Computed values

Q: What does r2SCAN with HSE06 band edges give for nitrogen on the oxygen site (N_O) in Ba3O6Y2 in I4/mmm, #139 (Wyck. 4e, frac. coords [0, 0, 0.3]) (remark: further charges may be stable)?
A: The (+3/+2) triple donor level below the conduction band is 3.02 eV, the (0/-1) acceptor level above the valence band is 1.81 eV and the (0/-1) acceptor level below the conduction band is 2.17 eV.

Q: What does r2SCAN with HSE06 band edges give for O on N's site in spinel Sn3N4 in Fd-3m (remark: Its formation energy is below zero at every Fermi level, so either the crystal takes up this defect in bulk, or a competing phase that would limit it isn't listed)?
A: The (+1/0) donor level below the conduction band is 0.01 eV.

Task: estimate the DD-RSH-CAM result for carbon on the antimony site (C_Sb) in AlPd2SbTi2 in I-42d, #122.
Answer: (+1/0) donor level below the conduction band 0.56 eV, (0/-1) acceptor level above the valence band 0.38 eV and (0/-1) acceptor level below the conduction band 0.25 eV

Task: estimate the r2SCAN with HSE06 band edges result for hafnium on the gallium site (Hf_Ga) in GaInO4Zn in R3m, #160 (remark: further charges may be stable).
Answer: (+1/0) donor level below the conduction band 0.03 eV